Computed values

Crystal & Symmetry & Theory & Result \\
\hline
SrAgGe3 & Fmm2 & PET-OMAD-S (machine-learned potential) & unit cell volume 428.6 Å³; number of atoms in the cell 20 \\
iridium cobalt silicide IrCo$_3$Si$_4$ & R3, No. 146 & revPBE & unit cell volume (hexagonal axes) 283.4 Å³; number of formula units Z 3 \\
indium nitride & F$\bar{4}$3m, No. 216 & MACE-MPA-0 (machine-learned potential) & unit cell volume (8 atoms) 129.7 Å³ \\
rubidium protactinium sulfide RbPa$_3$S$_6$ & P2$_1$/m, No. 11 & r²SCAN+rVV10 & unit cell volume 515.2 Å³; number of atoms in the cell 20; volume per atom 25.76 Å³ \\